Calculated properties

According to r2SCAN meta-GGA, P1 Pd4 Si1 [Pnma, no. 62] has an interband ε2 at 0.5 eV of 63, an interband ε2 at 0.75 eV of 41, an interband ε2 at 1 eV of 31, an interband ε2 at 1.25 eV of 29, an interband ε2 at 1.5 eV of 25 and an interband ε2 at 2 eV of 19.

According to r2SCAN meta-GGA, SrCa2Pt2 [P4/mbm] has a platinum 5d occupation number per atom of 9.5 and an occupied Pt 5d band center relative to the Fermi level of -2.71 eV.

At the r2SCAN meta-GGA level, Ag1 O6 Te1 V1 [P-31c, no. 163] (remark: has imaginary modes; without LO-TO splitting) shows a top zone-centre optical mode of 687 1/cm.

According to r²SCAN+rVV10, Cr1 P2 Se7 Tl1 [C2, no. 5] has a hole mass along an axis tilted 4° from [101] of 1.1 m_0, an effective hole mass parallel to b of 4.2 m_0 and a hole mass along an axis tilted 14° from [10−1] of 5.6 m_0.